DFT results

SCAN+rVV10 predicts that Be3Zn3SeTe5 (space group P3m1) has a hole conductivity effective mass (directional harmonic mean) of 0.339 mₑ. DFT-HSE06 predicts that monoclinic CaAgScTe3 (space group C2/m) has a theoretical smallest direct band-gap energy Eg,dir of 0.89 eV, a theoretical band gap with SOC of 0.57 eV and a theoretical smallest same-k valence-to-conduction gap with SOC of 0.84 eV. r2SCAN+U gives orthorhombic CsMnGaF6 (space group Imma) a Cs 5p electron count per atom (filled states) of 6.0, a mean energy of the filled cesium 5p states measured from the valence band edge of -7.44 eV, a Mn 3d electron count per atom (filled states) of 5.1, a mean energy of the filled manganese 3d states measured from the valence band edge of -1.72 eV, a Ga 4s electron count per atom (filled states) of 0.4 and a mean energy of the filled gallium 4s states measured from the valence band edge of -8.24 eV. DFT-r2SCAN predicts that HgCd2O3 (space group Imm2) has an interband part of Im ε(ω) at a photon energy of 0.5 eV of 5.8, an interband part of Im ε(ω) at a photon energy of 0.75 eV of 4.9, an interband part of Im ε(ω) at a photon energy of 1 eV of 4.1, an interband part of Im ε(ω) at a photon energy of 1.25 eV of 3.5, an interband part of Im ε(ω) at a photon energy of 1.5 eV of 3.1 and an interband part of Im ε(ω) at a photon energy of 2 eV of 2.6. DFT-r2SCAN predicts that tetragonal LaIrBN (space group P4/nmm) (remark: metallic, and in good metals electrons carry most of the heat) has a K/μ of 2.40, a vl of 5.37 km/s, a shear wave velocity of 2.78 km/s, a mean sound speed of 3.11 km/s, a Debye characteristic temperature of 382 K and a κL,min of 1.0 W/mK. r2SCAN+rVV10 predicts that orthorhombic Sr2RhPdBi4 (space group Amm2) has a Rh 4d electron count per atom (filled states) of 8.6, a centre of gravity of the occupied Rh 4d states with respect to the Fermi energy of -2.34 eV, a Pd 4d electron count per atom (filled states) of 9.4, a centre of gravity of the occupied Pd 4d states with respect to the Fermi energy of -3.23 eV, a Bi 6s electron count per atom (filled states) of 1.8 and a centre of gravity of the occupied Bi 6s states with respect to the Fermi energy of -11.25 eV. r2SCAN+D3(BJ) gives hexagonal Si2CGe (space group P63mc) (-0.75% (0001) biaxial strain) a cell volume per atom of 15 A^3/atom. r2SCAN+rVV10 gives rhombohedral Ba2AsBr (space group R-3m) a cell volume per atom of 38 A^3/atom. r2SCAN+rVV10 with HSE06 band edges predicts that a trigonal TiSe2 (0001) contact to orthorhombic GeS (100) (remark: this method failed a lab check: a barrier's change between two metals on one substrate) has a Schottky barrier Φn of 1.53 eV and a Schottky barrier Φp of 0.158 eV. DFT-r2SCAN gives FrK2F3 (space group P-3m1) an enthalpy of formation of -2.8 eV/atom. DFT-r2SCAN predicts that orthorhombic Ca2Pd2Ge3 (space group Cmcm) has a wavelength of the dip in R(λ) of 500 nm and a reflectance at the dip minimum of 41 %. r2SCAN+rVV10 shifted to the HSE06 gap gives monoclinic C11H10O3 (space group P21) a n(0) of 1.88, an ε∞ of 3.53, a n(589 nm) of 2.06, a birefringence in the long-wavelength limit of 0.682, a birefringence at 589 nm of 1.024 and a photon energy at which the direct absorption coefficient reaches 1 μm⁻¹ of 2.68 eV. SCAN+rVV10 gives cubic K3TaTe4 (space group I-43m) an electron effective mass of 0.78 mₑ. DFT-r2SCAN predicts that Cu5Sn2S7 (space group C2) has an orbital-resolved DOS at EF for Cu 3d (eV⁻¹ per Cu atom) of 0.49, an orbital-resolved DOS at EF for Sn 5s (eV⁻¹ per Sn atom) of 0.012, an orbital-resolved DOS at EF for Sn 5p (eV⁻¹ per Sn atom) of 0.035 and an orbital-resolved DOS at EF for S 3p (eV⁻¹ per S atom) of 0.35. DFT-r2SCAN gives orthorhombic Ag3Au5 (space group Pmm2) an interband part of Im ε(ω) at a photon energy of 0.5 eV of 63, an interband part of Im ε(ω) at a photon energy of 0.75 eV of 31, an interband part of Im ε(ω) at a photon energy of 1 eV of 12, an interband part of Im ε(ω) at a photon energy of 1.25 eV of 6.0, an interband part of Im ε(ω) at a photon energy of 1.5 eV of 3.5 and an interband part of Im ε(ω) at a photon energy of 2 eV of 1.6. DFT-r2SCAN predicts that a substitutional Ge impurity at the Sb site (site 1 of 3) in monoclinic Ga7P2As2Sb3 (space group Cm) (1 out of 9) has an a of 7.078 Å, a b lattice parameter of 4.064 Å, a c of 23.67 Å, an average of the 4 shortest interatomic distances from the doping site of 2.405 Å and a volumetric strain based on volume per atom of -1.552 %. r2SCAN+rVV10 predicts that hexagonal MoC (10-10) covered by cubic SrHg (110) has a work of separation of 2.28 J/m^2, a minimum distance across the interface d_min of 2.43 Å and a work function difference (film minus the substrate) of -2.42 eV. r2SCAN+rVV10 predicts that HfSbTe (space group Immm) (remark: metallic, and in good metals electrons carry most of the heat) has a K/μ of 1.51, a vl of 4.11 km/s, a shear wave velocity of 2.44 km/s, a mean sound speed of 2.70 km/s, a Debye characteristic temperature of 275 K and a κL,min of 0.58 W/mK. DFT-r2SCAN gives wolframite-type NiMoO4 (space group P2/c) (-1% biaxial strain in the (001) plane) (remark: not the ground state) a lowest optical phonon frequency at Γ (imaginary shown as negative) of 108.5 cm-1. DFT-r2SCAN gives BaAuZn2Ga (space group Imm2) (at 2 GPa) a lowest optical phonon frequency at Γ (imaginary shown as negative) of 10.81 cm-1. HSE06+SOC predicts that hole carriers in monoclinic yttrium orthoniobate (space group P2/c) has a maximum PF/τ at 300 K of 6.0 ×10¹⁰ W/(m K² s), a maximum PF/τ at 600 K of 22 ×10¹⁰ W/(m K² s) and a maximum PF/τ at 900 K of 37 ×10¹⁰ W/(m K² s). r2SCAN+rVV10 gives monoclinic potassium acid carbonate (space group P21/c) a C11 of 39.2 GPa, a C12 of 19.5 GPa, a C13 of 34.4 GPa, a C22 of 57.3 GPa, a C23 of 24.1 GPa and a C33 of 55.6 GPa. r2SCAN+rVV10 gives orthorhombic C6H8MnO4S2 (space group P21212) a r.m.s. amplitude of vibration of carbon parallel to the a axis at 298 K of 0.156 Å, a square root of the b-axis mean-square displacement of C at 298 K of 0.125 Å, a u_rms,∥c(C, 298 K) of 0.124 Å, a r.m.s. amplitude of vibration of oxygen parallel to the a axis at 298 K of 0.166 Å, a square root of the b-axis mean-square displacement of O at 298 K of 0.126 Å and a u_rms,∥c(O, 298 K) of 0.144 Å. EAM (force field) gives rhombohedral Fe2Co2Pd3 (space group R3m) (+1.6% (0001) biaxial strain) a strain energy per atom of 6.216 meV atom⁻¹ and an average in-plane normal stress (+ tensile, − compressive) of 4.619 GPa. HSE06+SOC predicts that rhombohedral BiSiTe3 (space group R-3) has an intrinsic a-axis thermopower at 300 K of -464 μV K⁻¹, an intrinsic a-axis thermopower at 600 K of -268 μV K⁻¹, an intrinsic a-axis thermopower at 900 K of -166 μV K⁻¹, an undoped c-axis Seebeck coefficient at 300 K of 395 μV K⁻¹, an undoped c-axis Seebeck coefficient at 600 K of 345 μV K⁻¹ and an undoped c-axis Seebeck coefficient at 900 K of 314 μV K⁻¹. r2SCAN+DMFT at 600 K with a fixed double counting predicts that B2 FeCo (space group Pm-3m) (double counting: fixed, bands: r2scan, kelvin: 600) has a share of the density of states projected onto magnetic ions at the poorer gap edge in dynamical mean-field theory (0 if there is no gap or a wide band sets it) of 0.00 %. MACE-MPA-0 (machine-learned potential) predicts that Hf2Nb3CrN6 (space group P3m1) has a cell volume per atom of 11 A^3/atom. DFT-r2SCAN predicts that monoclinic SrCaSn (space group P21/m) has a hull distance of 19 meV atom⁻¹, a cohesion energy of 3.17 eV/atom, a theoretical density of 3.87 g cm⁻³ and a ΔHf (incl. SOC) of -0.791 eV/atom. DFT-r2SCAN predicts that SrRuZn3 (space group C2/m) has an unscreened Drude plasma frequency ħω_p of 1.83 eV, a lowest principal unscreened plasma frequency of 1.44 eV, an energy of the lowest plasmon mode of 12.54 eV, a total solar absorptance of an opaque surface of 47 %, a VLT (10 nm film) of 29 % and a width of the energy range where the principal components of Re ε differ in sign of 0.00 eV. DFT-r2SCAN predicts that Sc3SiS2 (space group Immm) has a maximum phonon energy of 46 meV. r2SCAN+U predicts that tetragonal Sr2CrSnO6 (space group P4/mmm) has a total magnetic moment per atom of 0.0 μ_B/atom. r2SCAN+rVV10 predicts that Er6MnBi2 (space group P-62m) has a net moment of the non-4f electrons of 0.97 μB per formula unit, a magnetization excluding 4f moments of 0.046 T and a percent spin polarization at the Fermi level excluding 4f moments of -17.